Calculated properties

With r²SCAN, we obtain for Nd3Lu4Mg13 in R3m a unit-cell volume (hexagonal axes) of 1534 Å³ and a number of formula units Z of 3.
Calculations on B2 TiCo in Pm-3m with PBEsol yield a unit-cell volume of 25.49 Å³ and a number of atoms in the cell of 2.
With r²SCAN+rVV10, we obtain for CaBiO2Cl in R-3m a unit-cell volume (hexagonal axes, 30 atoms) of 621.6 Å³.
Calculations on Ba2SrMg in F-43m with HISS+SOC yield a unit-cell volume (16 atoms) of 783.8 Å³.
Calculations on La2NiIr in Cm with AM05 yield a unit-cell volume of 214.9 Å³ and a number of formula units Z of 2.
With PBEsol, we obtain for Co2Pd3Ni in C2/m a unit-cell volume of 152.6 Å³ and a number of atoms in the cell of 12.
Calculations on Co2Pd6Ni in Fmmm with PBEsol yield a unit-cell volume (Z = 4) of 478.8 Å³.
Calculations on ditin trisulfide in C2/m with LDA yield a unit-cell volume of 219.2 Å³, a number of atoms in the cell of 10 and a volume per atom of 21.92 Å³.
With rVV10, we obtain for iron monosulfide in P4/nmm a unit-cell volume (Z = 2) of 65.60 Å³ and a volume per atom of 16.40 Å³.
Calculations on Be2AlSi2N5 in P21 with r²SCAN yield a unit-cell volume of 175.2 Å³ and a number of formula units Z of 2.
With LDA, we obtain for molybdenum(III) bromide in Pm-3m (remark: not the ground state) a unit-cell volume of 124.0 Å³ and a number of formula units Z of 1.
With r²SCAN, we obtain for Sr2AgO2Cl in R-3m a unit-cell volume (hexagonal axes) of 398.9 Å³, a number of atoms in the cell of 18 and a volume per atom of 22.16 Å³.
With PBEsol, we obtain for Na2YSe2F in Cmmm a unit-cell volume of 283.3 Å³ and a number of formula units Z of 2.
With r²SCANh, we obtain for CuB6S3 in F4_132 a unit-cell volume (Z = 16) of 2098 Å³.
Calculations on AgSn2P2 in R-3m with rev-vdW-DF2 yield a unit-cell volume (hexagonal axes) of 342.9 Å³, a number of atoms in the cell of 15 and a volume per atom of 22.86 Å³.
Calculations on SrAu2GeSe4 in I222 with r²SCAN+rVV10 yield a unit-cell volume of 422.4 Å³ and a number of atoms in the cell of 16.
Calculations on PbMoF5 in Amm2 with r²SCAN yield a unit-cell volume (28 atoms) of 544.9 Å³ and a volume per atom of 19.46 Å³.
Calculations on Li3Co2Fe2O8 in C2/m with r²SCAN+U yield a unit-cell volume of 267.9 Å³, a number of formula units Z of 2 and a volume per atom of 8.930 Å³.
With optB86b-vdW, we obtain for MgMoPt6 in P4/mmm a unit-cell volume (8 atoms) of 122.4 Å³.
With SevenNet-l3i5 (machine-learned potential), we obtain for thorium(IV) oxide in I4_1/amd a unit-cell volume (Z = 4) of 240.3 Å³ and a volume per atom of 20.02 Å³.
With PBEsol, we obtain for BeZn2SSe2 in Imm2 a unit-cell volume of 232.8 Å³, a number of formula units Z of 2 and a volume per atom of 19.40 Å³.
Calculations on TaPtGa in F-43m with HSE06 yield a unit-cell volume (Z = 4) of 217.3 Å³.
Calculations on MgCd2Zn2O5 in C222_1 with MACE-MPA-0 (machine-learned potential) yield a unit-cell volume of 562.1 Å³ and a number of formula units Z of 4.
With AM05, we obtain for BaAgCuBi2 in P4/nmm a unit-cell volume (10 atoms) of 263.8 Å³ and a volume per atom of 26.38 Å³.